Calculated properties

DFT (PBEsol) predicts that Bi2ScAlO6 [R3] (remark: doubtful) has a directionally averaged hole effective mass (harmonic mean) of 1.966 m0.
r2SCAN+rVV10 predicts that Rb6OBr4 [R-3c] has an electron eff. mass (ab plane) of 0.39 m0 and a me* along c of 0.40 m0.
r2SCAN meta-GGA predicts that MoTeO6 [R-3] has an incompressibility K of 68.4 GPa.
r2SCAN meta-GGA gives Ba3CuPtO6 [C2/c] a rate of change of the band gap with pressure of 0.1 meV/GPa, a calculated V(dE_g/dV) of -0.01 eV, a calculated change in the smallest direct energy gap per unit volumetric strain of -0.33 eV, a log-log slope of magnetic moment versus volume of 0.13 and an incompressibility K of 98.6 GPa.
r2SCAN meta-GGA predicts that Y2Nb4Zn3C3 [C2/c] has a product of resistivity and electron mean free path along the least favourable axis of 39.9 ×10⁻¹⁶ Ω m².
r2SCAN shifted to the HSE06 gap gives Ba5Si2N6 [C2/c] a refractive index extrapolated to infinite wavelength of 2.37, an electronic dielectric constant of 5.60, a real part of the complex refractive index at 589 nm of 2.57, a birefringence in the long-wavelength limit of 0.040, a Δn at 589 nm of 0.062 and a direct optical absorption onset E_onset at 1 μm⁻¹ of 2.48 eV.
r2SCAN+SOC predicts that holes in Ca3Sn2O7 [Cmcm] has a thermopower S with 1e+18 carriers/cm³ at 600 K of 751 uV/K, a thermopower S with 1e+19 carriers/cm³ at 600 K of 552 uV/K, a thermopower S with 1e+20 carriers/cm³ at 600 K of 356 uV/K and a thermopower S with 1e+21 carriers/cm³ at 600 K of 172 uV/K.
DFT (PBEsol) gives Al5N2PAs2 [R3m] (ordering with R3m symmetry, 10% of pairs unlike) a ΔEf of -0.5 eV/atom.
r2SCAN+U gives GaSnMoO6 [P42nm] (absolute temperature 300 K) a cubic-to-harmonic force ratio in percent at classical thermal displacements of 13, a four-phonon scattering as a percentage of all scattering of heat-carrying phonons of 4 and a percentage contribution of tunneling to thermal conductivity of 4.
r2SCAN+rVV10 gives Ca(H2PO2)2 [C2/c] a volume per atom of 12 Å^3/atom.
SevenNet-0 (machine-learned potential) gives VTe [Cmcm] (+1.2% [100] uniaxial strain) (remark: doubtful: it relaxed to a cell whose proportions differ from the given one's by over 8%) an elastic strain energy of 0.587 meV per atom and an axial stress under uniaxial loading (tensile positive) of 0.732 GPa.
HSE06 hybrid DFT predicts that B on Si's site next to interstitial Si in diamond cubic Si [Fd-3m] has a metastable (0/+1) CTL above the VBM of 0.99 eV, a metastable (0/+1) CTL below the CBM of 0.16 eV, a metastable (−1/0) CTL above the VBM of 0.80 eV and a metastable (−1/0) CTL below the CBM of 0.34 eV.